DFT results

Crystal  Symmetry  System  Method  Seebeck coefficient α (no doping, 300 K, 1/τ ∝ DOS) [uV/K]
Y3HfPt4PbBi3  P-43m  temperature: 300  scattering in proportion to the density of states in r2SCAN with spin-orbit coupling  -7